Computed values

We ran r²SCAN + spin-orbit coupling on p-type carriers in rhombohedral Nb<sub>2</sub>Sr<sub>3</sub>O<sub>8</sub> (space group R-3m, #166) and found that its peak τ-scaled power factor σS²/τ at 300 K is 27 ×10¹⁰ W/(m K² s), its peak τ-scaled power factor σS²/τ at 600 K is 33 ×10¹⁰ W/(m K² s) and its peak τ-scaled power factor σS²/τ at 900 K is 32 ×10¹⁰ W/(m K² s).
When electron carriers in orthorhombic Bi<sub>2</sub>OSe<sub>2</sub> (space group Cmc2<sub>1</sub>, #36) is calculated with HSE06 + spin-orbit coupling, the peak τ-scaled power factor σS²/τ at 300 K is 2.6 ×10¹⁰ W/(m K² s), the peak τ-scaled power factor σS²/τ at 600 K is 13 ×10¹⁰ W/(m K² s) and the peak τ-scaled power factor σS²/τ at 900 K is 26 ×10¹⁰ W/(m K² s).
We ran r²SCAN + spin-orbit coupling on p-type carriers in orthorhombic BrCl (space group Cmcm, #63) and found that its peak τ-scaled power factor σS²/τ at 300 K is 12 ×10¹⁰ W/(m K² s), its peak τ-scaled power factor σS²/τ at 600 K is 34 ×10¹⁰ W/(m K² s) and its peak τ-scaled power factor σS²/τ at 900 K is 49 ×10¹⁰ W/(m K² s).
When holes in Bi(HSeO3)(SeO3) (space group Cc) is calculated with HSE06 + spin-orbit coupling, the peak τ-scaled power factor σS²/τ at 300 K is 9.6 ×10¹⁰ W/(m K² s), the peak τ-scaled power factor σS²/τ at 600 K is 12 ×10¹⁰ W/(m K² s) and the peak τ-scaled power factor σS²/τ at 900 K is 13 ×10¹⁰ W/(m K² s).
When p-type carriers in monoclinic MoHgO<sub>4</sub> (space group C2/c, #15) is calculated with HSE06 + spin-orbit coupling, the peak τ-scaled power factor σS²/τ at 300 K is 12 ×10¹⁰ W/(m K² s), the peak τ-scaled power factor σS²/τ at 600 K is 32 ×10¹⁰ W/(m K² s) and the peak τ-scaled power factor σS²/τ at 900 K is 45 ×10¹⁰ W/(m K² s).
When p-type carriers in hexagonal InLaO<sub>3</sub> (space group P6<sub>3</sub>/mmc, #194) is calculated with HSE06 + spin-orbit coupling, the peak τ-scaled power factor σS²/τ at 300 K is 44 ×10¹⁰ W/(m K² s) and the peak τ-scaled power factor σS²/τ at 600 K is 53 ×10¹⁰ W/(m K² s).
When electron carriers in half-Heusler PbAuY is calculated with r²SCAN + spin-orbit coupling (remark: The undoped crystal's own electrons and holes change the coefficient by 10 μV/K or more up to 10²⁰ per cm³ at 300 K, up to 10²⁰ at 600 K and up to 10²⁰ at 900 K, and the second set's often at heavier doping and lower temperature too. Those values hang on the overlap, and on giving electrons and holes the same relaxation time. r2SCAN can close a real gap. HSE06 gives these bands no gap), the peak τ-scaled power factor σS²/τ at 600 K under the constraint abs(S) ≥ 100 μV K⁻¹ is 35 ×10¹⁰ W/(m K² s).
We ran HSE06 + spin-orbit coupling on p-type carriers in orthorhombic SnAu<sub>2</sub>SrS<sub>4</sub> (space group I222, #23) and found that its peak τ-scaled power factor σS²/τ at 300 K is 3.7 ×10¹⁰ W/(m K² s), its peak τ-scaled power factor σS²/τ at 600 K is 9.6 ×10¹⁰ W/(m K² s) and its peak τ-scaled power factor σS²/τ at 900 K is 16 ×10¹⁰ W/(m K² s).